DFT results

Crystal, Space group, System, Theory, Result
CrS4U, P2/m, -, r2SCAN+rVV10 shifted to the HSE06 gap, refractive index at 589 nm (nearly perpendicular to the ab plane) 2.61; refractive index at 589 nm (along b) 3.26; refractive index at 589 nm (at 3° from a) 3.30
L12 Pd3Y, -, -, r2SCAN+rVV10, magnetic moment 0.00 μB/atom
H4MgNiSr, P213, "vacant Sr site (Va_Sr), atomic chemical potentials pinned by the products of host decomposition", r2SCAN with HSE06 band edges, formation energy with Fermi level at valence band top (charge -1) 4.31 eV; formation energy with Fermi level at valence band top (charge -2) 5.47 eV
1T-cobalt ditelluride, -, -, r2SCAN+rVV10, shear modulus 25 GPa; Young's modulus 65 GPa